lutetium oxide bromide in Pmmn by r²SCAN+D4 → unit-cell volume 136.8 Å³, number of atoms in the cell 6
SrMgAg<sub>2</sub>Au<sub>3</sub> in C2 by DFT-r2SCAN → unit-cell volume 284.8 Å³, number of formula units Z 2
AgGa<sub>3</sub>As<sub>2</sub>Se<sub>2</sub> in P-4m2 by r²SCAN+rVV10 → unit-cell volume (Z = 1) 188.2 Å³
FeCo<sub>3</sub>B<sub>2</sub> in Fmm2 by MACE-MPA-0 (machine-learned potential) → unit-cell volume (Z = 4) 209.5 Å³
Sc<sub>6</sub>Zn<sub>5</sub>Al in Cmmm by DFT-r2SCAN → unit-cell volume 447.1 Å³, number of atoms in the cell 24
SrCdZn<sub>2</sub>O<sub>4</sub> in I-42m by DFT-r2SCAN → unit-cell volume (16 atoms) 237.1 Å³
KPbF<sub>3</sub> in R-3 by PBE0 → unit-cell volume (hexagonal axes) 609.0 Å³, number of formula units Z 6
TiTaVAl<sub>5</sub> in P4/mmm by DFT-PBEsol → unit-cell volume (8 atoms) 122.7 Å³
BSi<sub>2</sub>P in I-42d by DFT-PBEsol → unit-cell volume 241.7 Å³, number of atoms in the cell 16, volume per atom 15.11 Å³
Pd7Al in P-1 by PET-MAD-S 1.6 (machine-learned potential) → unit-cell volume 117.6 Å³, number of formula units Z 1
YScRh<sub>2</sub> in Fm-3m by DFT-r2SCAN → unit-cell volume 292.0 Å³, number of atoms in the cell 16
NaNbO<sub>2</sub> in P-6m2 by DFT-r2SCAN → unit-cell volume 43.80 Å³, number of formula units Z 1
AlB2-type yttrium diboride in P6/mmm by DFT-PBE → unit-cell volume 36.25 Å³, number of formula units Z 1, volume per atom 12.08 Å³
La<sub>2</sub>MnAlO<sub>6</sub> in P4/mmm by MACE-MPA-0 (machine-learned potential) → unit-cell volume (10 atoms) 116.6 Å³
Ta<sub>3</sub>CrMo<sub>2</sub> in P4/mmm by DFT-r2SCAN → unit-cell volume 95.92 Å³, number of formula units Z 1
Sc<sub>4</sub>BiS<sub>3</sub> in I4/mmm by DFT-r2SCAN → unit-cell volume 325.9 Å³, number of atoms in the cell 16
HfVN<sub>2</sub> in P-6m2 by DFT-PBEsol → unit-cell volume (4 atoms) 39.57 Å³
CuAl2-type iron distannide by DFT-r2SCAN → unit-cell volume 231.2 Å³, number of formula units Z 4, volume per atom 19.27 Å³
Ra<sub>2</sub>Sn in Pnma by DFT-r2SCAN → unit-cell volume (12 atoms) 584.8 Å³, volume per atom 48.73 Å³
CdZnTe2 in R-3m by vdW-DF-cx → unit-cell volume (hexagonal axes) 307.2 Å³, number of formula units Z 3, volume per atom 25.60 Å³
Ti<sub>3</sub>CrCo<sub>2</sub> in P-3m1 by r²SCAN+rVV10 → unit-cell volume 79.62 Å³, number of formula units Z 1
CsSb<sub>2</sub>Br<sub>7</sub> in P-1 by r²SCAN+rVV10 → unit-cell volume 705.0 Å³, number of formula units Z 2
AgAl5Se8 in F-43m by RPBE → unit-cell volume 1302 Å³, number of atoms in the cell 56
Sr3Ir2Ge4 in C2/m by DFT-r2SCAN → unit-cell volume 416.7 Å³, number of atoms in the cell 18
PdAgNiSn<sub>2</sub> in P3m1 by HISS → unit-cell volume 90.43 Å³, number of atoms in the cell 5, volume per atom 18.09 Å³
johannsenite (CaMnSi<sub>2</sub>O<sub>6</sub>) by r²SCAN+U → unit-cell volume 462.8 Å³, number of formula units Z 4
BST 50/50 in P4/mmm by DFT-HSE06 → unit-cell volume 121.9 Å³, number of atoms in the cell 10
tetragonal BiOBr in P4/nmm by optB86b-vdW → unit-cell volume 127.0 Å³, number of formula units Z 2, volume per atom 21.16 Å³
Sr<sub>2</sub>IrPtCN in F222 by r²SCAN+SOC → unit-cell volume 922.6 Å³, number of atoms in the cell 48
RuCoAl2 in Fm-3m by SevenNet-0 (machine-learned potential) → unit-cell volume 202.7 Å³, number of atoms in the cell 16
TiMnIrRu in P-43m by DFT-PBEsol → unit-cell volume (Z = 4) 221.2 Å³
Cs<sub>3</sub>RbH<sub>4</sub> in Im-3m by r²SCAN+rVV10 → unit-cell volume 410.2 Å³, number of formula units Z 2, volume per atom 25.64 Å³